When Pt2Se2ClF3 (P1) (constrained to the Pt2Te2ClF3 lattice) is calculated with rVV10, the softest optical mode frequency at q = 0 (negative if unstable) is 63.94 cm⁻¹.
When ordered In0.75Ga1.25O3 (Ia-3d) is calculated with r²SCAN, the bulk modulus B is 169 GPa.
When MgAgZn (Imma) is calculated with r²SCAN, the DOS at the Fermi level is 0.25 per eV per atom.
When SrAl2Ge2As2 (R-3m) is calculated with r²SCAN+rVV10, the E_f is -0.62 eV atom⁻¹.